DFT results

- tetragonal copper indium ditelluride (I-42d, tetragonal): GGA-PBEsol (remark: doubtful: differences from other cells or methods may come from unequal k-meshes, smearings or other settings) αV/3 (300 K) 7.721 ×10⁻⁶ K⁻¹, average Grüneisen parameter at 300 K 0.871; vs lab value: linear thermal expansion coefficient 7.1 10⁻⁶/K